First-principles data

## SnSr$_{4}$N$_{4}$ [P$\bar{1}$], ($\bar{1}$13) facet
r²SCAN+U results
surface energy per unit area: 0.79 J m⁻²

## C$_{3}$HAg$_{2}$N$_{3}$O$_{3}$ [C2/c]
r²SCAN+rVV10 shifted to the HSE06 gap results
zero-frequency electronic refractive index: 1.98
electronic dielectric constant: 3.92
refractive index at 589 nm: 2.04
long-wavelength Δn: 0.307
refractive-index anisotropy at 589 nm: 0.318
V-number: 23

## WTa$_{2}$SiC$_{4}$ [P3m1], +2.25% biaxial strain in the (0001) plane
DFT-PBEsol results
calculated bandgap energy: 0.00 eV

## UTlNaS$_{3}$ [P2$_{1}$/m]
r²SCAN+rVV10 results
net spin moment: 0.33 μB/atom

## AuHfGe$_{2}$ [P4/nmm]
DFT (r2SCAN) results
η$_{Q}$(Hf): 0.00

## double perovskite OsYBa$_{2}$O$_{6}$
r²SCAN and HSE06 results
position of the strongest infrared absorption band: 560 cm^-1
infrared intensity I$_{IR}$ of the strongest IR-active phonon: 6209 km/mol
total IR intensity: 11552 km/mol
highest LO frequency of the IR-active modes: 724 cm^-1

## V$_{2}$ZrBaO$_{8}$ [C2/m]
r²SCAN + spin-orbit coupling results
VB spin splitting: 0.00 meV
linear-in-k valence-band spin-splitting parameter: 0.00 eV Å
spin splitting of the conduction band: 0.00 meV
spin-splitting strength α in the conduction band: 0.00 eV Å

## V4SiSe4S4 [F-43m]
r²SCAN+U and PBEsol+U results
max. longitudinal piezo coefficient e: 0.15 C/m²
maximum longitudinal piezoelectric strain constant: 1.9 pC/N
largest shear piezoelectric strain coefficient: 3.8 pC/N
hydrostatic d coefficient magnitude: 0.3 pC/N
maximum longitudinal piezoelectric voltage coefficient g$_{33}$*: 16.1 mV m/N
(k_t²)_max: 0.2 %